Simulation summary

1. Ba$_3$P$_6$O$_6$N$_8$ in P$\bar{3}$: r2SCAN average QTAIM charge of Ba 1.67 e, average QTAIM charge of P 3.69 e, average QTAIM charge of O -1.58 e, average QTAIM charge of N -2.21 e
2. Ba3Si2P4 in C2/c: r2SCAN+rVV10 B/G ratio 2.38, compressional wave velocity 4.34 km/s, shear wave velocity 2.25 km/s, Debye-averaged speed of sound 2.52 km/s, Debye temperature 251 K, lower limit of lattice thermal conductivity 0.55 W/m-K
3. Y$_3$AuS$_6$ in P$\bar{1}$: HSE06 calculated energy band gap 1.46 eV
4. HfFeRhIn in F$\bar{4}$3m: SOGGA calculated energy band gap 0.00 eV
5. Y3Zn2Al4 in C2/m: r2SCAN bare Drude plasma energy 4.19 eV, minimum Drude plasma frequency over polarization directions 3.93 eV, lowest plasmon frequency 14.13 eV, absorptance averaged over the solar spectrum in the opaque limit 46 %, VLT (10 nm film) 34 %, width of the photon-energy range with hyperbolic dispersion 0.00 eV
6. Mg$_2$Ge$_{0.743}$Si$_{0.257}$ in Fm$\bar{3}$m, random alloy: HSE06 calculated energy band gap 0.52 eV
7. VSn in I4/mmm: r2SCAN total DOS at the Fermi energy calculated with SOC 0.55 per eV per atom
8. ThPt$_2$Ge$_2$ in P4/nmm: r2SCAN average QTAIM charge of Th 1.96 e, average QTAIM charge of Pt -1.22 e, average QTAIM charge of Ge 0.24 e
9. orthorhombic perovskite-structured LaGaO$_3$(120)–Pb(001) interface: r2SCAN+rVV10 (remark: this method failed a lab check: a work of adhesion's change between two substrates) separation work 0.49 J m⁻², min(W$_{sep}$, 2γ_metal) 0.49 J m⁻², θ$_c$ 88 deg
10. MoRu$_2$(0001) in P6$_3$/mmc, 13.0 Å thick: WC work function 4.85 eV
11. NbNi4Rh in F-43m: r2SCAN formation energy per atom -0.26 eV atom⁻¹
12. Ba$_3$MgAg$_2$(110) in P4/mmm, 5.7 Å thick: r2SCAN surface energy γ 0.39 J m⁻²
13. ordered In$_{0.25}$Ga$_{0.75}$N in Pmc2$_1$: the study of doping limits (r2SCAN, against HSE06's band edges) lowest Fermi level attainable by p-type doping, referenced to the VBM 0.12 eV, n-type Fermi-level pinning position below the conduction band edge -1.41 eV, higher of the two doping limits, each measured into the gap from its band edge 0.12 eV
14. YScCSe in P$\bar{3}$m1: HSE06 calculated energy band gap 0.27 eV
15. BaGa$_2$As$_2$ in P2$_1$/c, T = 300 K: r2SCAN+rVV10 lattice thermal conductivity κ$_L$ of an individual 100 nm crystallite along the a axis 1.5 W/m-K, intragrain lattice thermal conductivity along b for a grain size of 100 nm 1.6 W/m-K, c-axis lattice thermal conductivity of a single 100 nm grain 1.9 W/m-K
16. K2Na2ZnAs2 in R-3m: r2SCAN+rVV10 energy above hull (E$_{hull}$) 42 meV/atom, atomization energy per atom 2.23 eV atom⁻¹, density ρ 2.57 g cm⁻³
17. ordered HgS$_{0.75}$Te$_{0.125}$Se$_{0.125}$ in Cm: PBEsol V/N 26.8 Å3/atom
18. La6ZnGe2S14 in P3, holes: r2SCAN + spin-orbit coupling Seebeck coefficient at 900 K and a carrier concentration of 1e+18 cm⁻³ 758 μV K⁻¹, Seebeck coefficient at 900 K and a carrier concentration of 1e+19 cm⁻³ 560 μV K⁻¹, Seebeck coefficient at 900 K and a carrier concentration of 1e+20 cm⁻³ 364 μV K⁻¹, Seebeck coefficient at 900 K and a carrier concentration of 1e+21 cm⁻³ 184 μV K⁻¹
19. Er3Rh3Ga8 in Immm: r2SCAN optical absorption per unit volume of a small spherical particle in water between 400 and 700 nm 13 μm²/μm³, optical absorption per unit volume of a small spherical particle in water between 700 and 1350 nm 5.6 μm²/μm³
20. La$_6$MgZn$_5$ in Immm: r2SCAN average QTAIM charge of La 1.03 e, average QTAIM charge of Mg -0.04 e, average QTAIM charge of Zn -1.23 e
21. (NH$_4$)$_3$Al$_2$(PO$_4$)$_3$ in C2/c: r2SCAN + spin-orbit coupling valence-band spin splitting 0.00 meV, α (VB spin splitting) 0.00 eV Å, conduction-band spin splitting 0.00 meV, coefficient α of the linear-in-k spin splitting in the conduction band 0.00 eV Å
22. RbInUCl$_6$ in P$\bar{3}$1c: r2SCAN+U principal EFG component V$_{zz}$ at the Rb site 1.55 ×10²¹ V/m², η$_Q$(Rb) 0.00, abs(C$_Q$) for Rb 5.01 MHz, Rb NQR frequency ν$_{NQR}$ (highest line) 2.50 MHz, principal EFG component V$_{zz}$ at the In site 1.91 ×10²¹ V/m², η$_Q$(In) 0.00
23. rock-salt thallium bromide in Fm$\bar{3}$m: an independent-particle absorption spectrum (r2SCAN, shifted to HSE06's gap) calculated absorption onset relative to the band gap 0.04 eV, Δn(589 nm) 0.000, 589 nm refractive index 2.28; vs experiment: TlBr (Pm-3m): refractive index = 2.35 (at 5000 nm)
24. Ag2CuAsS4 in I-4, at 300 K: r2SCAN cubic-to-harmonic force ratio in percent at classical thermal displacements 24, percent 4-phonon contribution to τ⁻¹ of heat-carrying phonons 39, percentage of κ$_{lat}$ carried by phonon coherences 35